Q: What does the Bethe-Salpeter equation for an X-ray absorption spectrum (on r²SCAN's bands) give for ErAgS2 (I4_1md) (remark: at one of S's 2 sites)?
A: The Bethe–Salpeter S 1s photoabsorption cross section at the lowest-energy peak is 0.19 Mb.